Rh3Ru3V2 (Pmmm) by r²SCAN → energy above the hull (EAH) 47 meV atom⁻¹, cohesive energy Ec 5.83 eV/atom, D(EF) 0.90 per eV per atom, bare electronic specific heat coefficient γ 16.96 mJ/(mol K²), crystal density 11.03 g/cm^3
LaYRu (I4mm) by r2SCAN+rVV10 → energy above the hull (EAH) 79 meV atom⁻¹, cohesive energy Ec 5.31 eV/atom, D(EF) 0.47 per eV per atom, bare electronic specific heat coefficient γ 3.30 mJ/(mol K²), crystal density 6.77 g/cm^3
In5CsS8 (C2/m) by r²SCAN → vibrational entropy at 50 K 80 J/(mol K), vibrational entropy at 100 K 192 J/(mol K), vibrational entropy at 200 K 371 J/(mol K), vibrational entropy at 298 K 496 J/(mol K), vibrational entropy at 600 K 731 J/(mol K), vibrational entropy at 1000 K 907 J/(mol K)
sodium gallium hydride (NaGaH4) (Cmcm) by r²SCAN → isochoric molar heat capacity at 50 K 27.6 J/(mol K), isochoric molar heat capacity at 100 K 48.0 J/(mol K), isochoric molar heat capacity at 200 K 69.0 J/(mol K), isochoric molar heat capacity at 298 K 84.0 J/(mol K), isochoric molar heat capacity at 600 K 112.2 J/(mol K), isochoric molar heat capacity at 1000 K 130.8 J/(mol K)
Co3Rh2(101) surface (I4/mmm), 5.1 Å thick by PBEsol+DMFT → γ 108.65 mJ/(mol K²)
Ca3Rh2Bi4 (C2/m) by r2SCAN+rVV10 → energy above the hull (EAH) 72 meV atom⁻¹, cohesive energy Ec 3.80 eV/atom, D(EF) 0.43 per eV per atom, bare electronic specific heat coefficient γ 9.18 mJ/(mol K²), crystal density 8.13 g/cm^3, energy of formation including the spin-orbit interaction -0.603 eV/atom
NiPtFeSi3 (Pmm2) by PBEsol+DMFT → γ 11.382 mJ/(mol K²)
MoCrSe2S2 (P-6m2) by r2SCAN+rVV10 → vibrational entropy at 50 K 10.8 J/(mol K), vibrational entropy at 100 K 40.8 J/(mol K), vibrational entropy at 200 K 104.4 J/(mol K), vibrational entropy at 298 K 154.2 J/(mol K), vibrational entropy at 600 K 251.4 J/(mol K), vibrational entropy at 1000 K 326.4 J/(mol K)
CuYSeS (P3m1) by r²SCAN → isochoric molar heat capacity at 50 K 31.6 J/(mol K), isochoric molar heat capacity at 100 K 64.8 J/(mol K), isochoric molar heat capacity at 200 K 87.6 J/(mol K), isochoric molar heat capacity at 298 K 94.0 J/(mol K), isochoric molar heat capacity at 600 K 98.4 J/(mol K), isochoric molar heat capacity at 1000 K 99.2 J/(mol K)
Sr2CaAuN (P4/mmm) by r2SCAN+rVV10 → energy above the hull (EAH) 96 meV atom⁻¹, cohesive energy Ec 3.66 eV/atom, D(EF) 0.49 per eV per atom, bare electronic specific heat coefficient γ 5.75 mJ/(mol K²), crystal density 5.59 g/cm^3, energy of formation including the spin-orbit interaction -0.721 eV/atom
IrNbS4 (Pmn21) by r2SCAN+rVV10 → vibrational entropy at 50 K 10.8 J/(mol K), vibrational entropy at 100 K 37.2 J/(mol K), vibrational entropy at 200 K 97.8 J/(mol K), vibrational entropy at 298 K 146.4 J/(mol K), vibrational entropy at 600 K 243.6 J/(mol K), vibrational entropy at 1000 K 318.0 J/(mol K)
MoVSb4 (Cm) by r²SCAN → energy above the hull (EAH) 35 meV atom⁻¹, cohesive energy Ec 3.47 eV/atom, D(EF) 0.22 per eV per atom, bare electronic specific heat coefficient γ 3.06 mJ/(mol K²), crystal density 8.18 g/cm^3, energy of formation including the spin-orbit interaction -0.058 eV/atom